Compound & Symmetry & Functional & Remark & Net moment [μB/formula unit] \\
\hline
HoCuPb & P63mc & TM & other calculations of this phase find no net moment & 3.68 \\